Calculated properties

Formula; Symmetry; Case; Theory; ΔE_ads(CO) at a metal/metalloid cation site [eV]; ΔE_ads(H2O) at a metal/metalloid cation site [eV]; Cation-site adsorption energy of CO relative to that of H2O [eV]
Cu2MoO4; C2/c, no. 15; (11-1) surface, on: cation; r2SCAN+U; -0.68; -0.58; -0.10
TiVO3; R-3, no. 148; (01-12) surface, on: cation; r2SCAN+U; -1.08; -1.21; 0.13
Li9NiCo5Si5O20; Pc, no. 7; (010) surface, on: cation, u: Ni 0; r2SCAN+U with 0 eV on Ni; -1.72; -0.80; -0.92